Simulation summary

## a-La0.88Ti0.12O1.56
r2SCAN+rVV10 results
remark: a learned potential made the glass; this method failed its lab check; its conductivities tend to be low
Allen–Feldman (AF) thermal conductivity at T = 300 K: 0.755 W/(m K)
300 K thermal diffusivity: 0.354 mm²/s

## a-As22Se78
r2SCAN+rVV10 results
remark: a learned potential made the glass; this method failed its lab check; its conductivities tend to be low
Allen–Feldman (AF) thermal conductivity at T = 300 K: 0.136 W/(m K)
300 K thermal diffusivity: 0.104 mm²/s

## amorphous Si54Al25B14Ti7 oxide
r2SCAN+rVV10 results
remark: a learned potential made the glass; this method failed its lab check; its conductivities tend to be low
Allen–Feldman (AF) thermal conductivity at T = 300 K: 0.857 W/(m K)
300 K thermal diffusivity: 0.479 mm²/s

## a-In0.35Sn0.35Ge0.3O1.825
r2SCAN+rVV10 results
remark: a learned potential made the glass; this method failed its lab check; its conductivities tend to be low
Allen–Feldman (AF) thermal conductivity at T = 300 K: 0.724 W/(m K)
300 K thermal diffusivity: 0.302 mm²/s

## a-Si0.79Mg0.21OxNy (N/(N+O) = 0.16)
r2SCAN+rVV10 results
remark: a learned potential made the glass; this method failed its lab check; its conductivities tend to be low
Allen–Feldman (AF) thermal conductivity at T = 300 K: 0.993 W/(m K)
300 K thermal diffusivity: 0.512 mm²/s

## a-Ge42Sb23Se35
r2SCAN+rVV10 results
remark: a learned potential made the glass; this method failed its lab check; its conductivities tend to be low
Allen–Feldman (AF) thermal conductivity at T = 300 K: 0.184 W/(m K)
300 K thermal diffusivity: 0.130 mm²/s

## a-Se91Si9
r2SCAN+rVV10 results
remark: a learned potential made the glass; this method failed its lab check; its conductivities tend to be low
Allen–Feldman (AF) thermal conductivity at T = 300 K: 0.133 W/(m K)
300 K thermal diffusivity: 0.106 mm²/s

## amorphous Ge50Ga20S30
r2SCAN+rVV10 results
remark: a learned potential made the glass; this method failed its lab check; its conductivities tend to be low
Allen–Feldman (AF) thermal conductivity at T = 300 K: 0.339 W/(m K)
300 K thermal diffusivity: 0.201 mm²/s